PBEsol+DMFT at 600 K with a fixed double counting, paramagnetic run on Fe3 Nb2 Si1 [P63/mmc], double counting: fixed, kelvin: 600 finished: DMFT bandgap Eg in the PM phase = 0.0 eV, m*/m_DFT from DMFT = 2.3, Sommerfeld coefficient γ per formula unit from DMFT = 65.4 mJ/(mol K²), largest long-lived local moment along one axis in paramagnetic DMFT = 1.0 μB, maximum root-mean-square z component of the instantaneous local moment in DMFT = 1.99 μB
PBEsol+DMFT at 600 K, paramagnetic run on O1 V1 [P63/mmc], double counting: following, kelvin: 600 finished: DMFT bandgap Eg in the PM phase = 1.3 eV, largest long-lived local moment along one axis in paramagnetic DMFT = 2.8 μB, maximum root-mean-square z component of the instantaneous local moment in DMFT = 2.89 μB
PBEsol+DMFT at 600 K with a fixed double counting, paramagnetic run on Ca1 Co1 Mn1 Si2 [P4/nmm], double counting: fixed, kelvin: 600 finished: DMFT bandgap Eg in the PM phase = 0.0 eV, largest long-lived local moment along one axis in paramagnetic DMFT = 2.6 μB, maximum root-mean-square z component of the instantaneous local moment in DMFT = 3.03 μB
PBEsol+DMFT at 600 K with a fixed double counting, paramagnetic run on half-Heusler TiNiSb, double counting: fixed, kelvin: 600 finished: DMFT bandgap Eg in the PM phase = 0.0 eV, m*/m_DFT from DMFT = 1.3, Sommerfeld coefficient γ per formula unit from DMFT = 8.9 mJ/(mol K²), largest long-lived local moment along one axis in paramagnetic DMFT = 0.3 μB, maximum root-mean-square z component of the instantaneous local moment in DMFT = 1.68 μB
PBEsol+DMFT at 600 K with U = 6.2 eV, paramagnetic run on Cl4 Mg1 Mn1 [P2/m], u: 6.2, double counting: following, kelvin: 600 finished: DMFT bandgap Eg in the PM phase = 5.2 eV, largest long-lived local moment along one axis in paramagnetic DMFT = 4.9 μB, maximum root-mean-square z component of the instantaneous local moment in DMFT = 4.88 μB
PBEsol+DMFT at 600 K, paramagnetic run on F3 V1 [R-3c], double counting: following, kelvin: 600 finished: DMFT bandgap Eg in the PM phase = 2.6 eV, largest long-lived local moment along one axis in paramagnetic DMFT = 2.0 μB, maximum root-mean-square z component of the instantaneous local moment in DMFT = 2.08 μB
PBEsol+DMFT at 600 K, paramagnetic run on FeO [I4/mmm], double counting: following, kelvin: 600 finished: DMFT bandgap Eg in the PM phase = 2.1 eV, largest long-lived local moment along one axis in paramagnetic DMFT = 3.8 μB, maximum root-mean-square z component of the instantaneous local moment in DMFT = 3.87 μB
PBEsol+DMFT at 600 K, paramagnetic run on Fe3 O4 [I41/amd], double counting: following, kelvin: 600 (remark: probably too wide) finished: DMFT bandgap Eg in the PM phase = 3.5 eV
PBEsol+DMFT at 600 K, paramagnetic run on Bi1 K1 Mn1 [P4/nmm], double counting: following, kelvin: 600 finished: DMFT bandgap Eg in the PM phase = 0.0 eV, largest long-lived local moment along one axis in paramagnetic DMFT = 4.8 μB, maximum root-mean-square z component of the instantaneous local moment in DMFT = 4.78 μB
PBEsol+DMFT at 600 K with a fixed double counting, paramagnetic run on Ac2 Cu1 O4 [I4/mmm], double counting: fixed, kelvin: 600 finished: DMFT bandgap Eg in the PM phase = 0.0 eV, m*/m_DFT from DMFT = 1.6, Sommerfeld coefficient γ per formula unit from DMFT = 3.2 mJ/(mol K²), largest long-lived local moment along one axis in paramagnetic DMFT = 0.2 μB, maximum root-mean-square z component of the instantaneous local moment in DMFT = 0.75 μB
PBEsol+DMFT at 600 K with a fixed double counting, paramagnetic run on Mn2Pd3As [P-3m1], double counting: fixed, kelvin: 600 finished: DMFT bandgap Eg in the PM phase = 0.0 eV, largest long-lived local moment along one axis in paramagnetic DMFT = 4.1 μB, maximum root-mean-square z component of the instantaneous local moment in DMFT = 4.13 μB
PBEsol+DMFT at 600 K, paramagnetic run on CsCl-type MnZn, double counting: following, kelvin: 600 finished: DMFT bandgap Eg in the PM phase = 0.0 eV, largest long-lived local moment along one axis in paramagnetic DMFT = 3.4 μB, maximum root-mean-square z component of the instantaneous local moment in DMFT = 3.57 μB
PBEsol+DMFT at 600 K with U = 6.5 eV and a fixed double counting, paramagnetic run on Co1 Ni1 [R-3m], u: 6.5, double counting: fixed, kelvin: 600 finished: DMFT bandgap Eg in the PM phase = 0.0 eV, m*/m_DFT from DMFT = 1.9, Sommerfeld coefficient γ per formula unit from DMFT = 27.8 mJ/(mol K²), largest long-lived local moment along one axis in paramagnetic DMFT = 0.7 μB, maximum root-mean-square z component of the instantaneous local moment in DMFT = 1.62 μB
PBEsol+DMFT at 600 K with a fixed double counting, paramagnetic run on freboldite (CoSe), double counting: fixed, kelvin: 600 finished: DMFT bandgap Eg in the PM phase = 0.0 eV, m*/m_DFT from DMFT = 2.8, Sommerfeld coefficient γ per formula unit from DMFT = 14.8 mJ/(mol K²), largest long-lived local moment along one axis in paramagnetic DMFT = 0.8 μB, maximum root-mean-square z component of the instantaneous local moment in DMFT = 1.59 μB
PBEsol+DMFT at 600 K, paramagnetic run on O6 Sr1 Tc2 [P-31m], double counting: following, kelvin: 600 finished: DMFT bandgap Eg in the PM phase = 0.0 eV, m*/m_DFT from DMFT = 2.9, Sommerfeld coefficient γ per formula unit from DMFT = 55.4 mJ/(mol K²), largest long-lived local moment along one axis in paramagnetic DMFT = 1.4 μB, maximum root-mean-square z component of the instantaneous local moment in DMFT = 2.12 μB
PBEsol+DMFT at 600 K, paramagnetic run on Mn1 Na2 O2 [Immm], double counting: following, kelvin: 600 finished: DMFT bandgap Eg in the PM phase = 0.0 eV, largest long-lived local moment along one axis in paramagnetic DMFT = 4.3 μB, maximum root-mean-square z component of the instantaneous local moment in DMFT = 4.36 μB